[r²SCAN+rVV10] Ba₂ZnCl₆ (P2₁): volume of the unit cell (18 atoms) = 529.4 Å³
[r²SCAN+rVV10] Y₄SbTe₃ (Pm3̄m): volume of the unit cell (8 atoms) = 232.7 Å³, volume per atom = 29.09 Å³
[r2SCAN meta-GGA] Hf₄Cu₄Ge₂Si₂Bi₃Sb (Fmm2): volume of the unit cell = 1224 Å³, number of atoms in the cell = 64
[rev-vdW-DF2] MnPS₃ (C2/m): volume of the unit cell = 398.5 Å³, number of formula units Z = 4, volume per atom = 19.93 Å³
[r2SCAN meta-GGA] ScPtGe (Pnma): volume of the unit cell (Z = 4) = 208.3 Å³, volume per atom = 17.36 Å³
[r2SCAN meta-GGA] Rh₂AlSi₂ (P3̄m1): volume of the unit cell (5 atoms) = 71.80 Å³
[r2SCAN meta-GGA] Tb₃Ni₄As₄ (Immm): volume of the unit cell (Z = 2) = 376.0 Å³, volume per atom = 17.09 Å³
[r2SCAN meta-GGA] Ca₂Ir₂Ge (Immm): volume of the unit cell (10 atoms) = 203.9 Å³, volume per atom = 20.39 Å³
[DFT (PBE)] EuRh₅InAs₂ (P4/mmm): volume of the unit cell (9 atoms) = 154.4 Å³, volume per atom = 17.16 Å³
[PET-OMat-S (machine-learned potential)] MgGa₂C₂ (P6̄m2): volume of the unit cell = 69.36 Å³, number of formula units Z = 1, volume per atom = 13.87 Å³
[r2SCAN meta-GGA] W₂Si₃ (I4/mmm): volume of the unit cell (Z = 2) = 136.7 Å³
[DFT (PBE)] tetragonal CaC₂: volume of the unit cell (6 atoms) = 97.05 Å³
[r2SCAN meta-GGA] BaCa2Cl6 (P-31m): volume of the unit cell = 285.4 Å³, number of atoms in the cell = 9
[r²SCAN+rVV10] Pb₃TiO₅ (P4/nmm): volume of the unit cell (Z = 2) = 296.5 Å³
[DFT (PBE)] Sc₂NiSi₂ (P4/mbm): volume of the unit cell (Z = 2) = 160.8 Å³
[vdW-DF-cx] CaSe (R3̄m): volume of the unit cell (hexagonal axes, Z = 6) = 440.8 Å³
[HSE06 hybrid DFT] Au₂Ag₇ (P3̄1m): volume of the unit cell (Z = 1) = 158.8 Å³
[DFT (PBEsol)] AgCuN₂ (C2/m): volume of the unit cell (Z = 2) = 88.87 Å³, volume per atom = 11.11 Å³
[PET-OMat-S (machine-learned potential)] InGaAl₂N₄ (Pm): volume of the unit cell = 97.11 Å³, number of atoms in the cell = 8, volume per atom = 12.14 Å³
[DFT (PBEsol)] Pd₂Si (P6₃/mmc): volume of the unit cell (Z = 2) = 83.37 Å³
[r²SCAN+rVV10] Sr₂Hg₂Nb₃O₁₀ (I4/mmm): volume of the unit cell (Z = 2) = 507.3 Å³
[r2SCAN meta-GGA] KAg₂Cu₃P₂ (R3̄m): volume of the unit cell (hexagonal axes) = 454.0 Å³, number of formula units Z = 3, volume per atom = 18.92 Å³
[PET-OMAD-S (machine-learned potential)] Cu₂ClBr (Amm2): volume of the unit cell = 137.1 Å³, number of formula units Z = 2
[r²SCAN+D3(BJ)] Ca₆HfS₈ (Fm3̄m): volume of the unit cell (Z = 4) = 1415 Å³
[r2SCAN meta-GGA] MoPdCo2Ge2 (P4mm): volume of the unit cell (6 atoms) = 80.93 Å³
[r2SCAN meta-GGA] V₃Re₄Co (Im3̄m): volume of the unit cell (16 atoms) = 217.0 Å³, volume per atom = 13.56 Å³
[DFT-LDA] GaAl2As3 (P3m1): volume of the unit cell (Z = 1) = 134.2 Å³
[PET-OMat-S (machine-learned potential)] Zr₃Al₃Si₂C₄ (P3̄m1): volume of the unit cell (12 atoms) = 165.0 Å³
[vdW-DF2] Pb4S3Te (R3m): volume of the unit cell (hexagonal axes) = 920.0 Å³, number of formula units Z = 3
[r²SCAN+U] CaNi(TeO₃)₂ (C2/c): volume of the unit cell = 650.0 Å³, number of atoms in the cell = 40, volume per atom = 16.25 Å³
[r2SCAN meta-GGA] ScGe₃ (Cmcm): volume of the unit cell (Z = 4) = 295.6 Å³
[PET-OMAD-S (machine-learned potential)] V₉Se₈ (P1): volume of the unit cell = 274.6 Å³, number of atoms in the cell = 17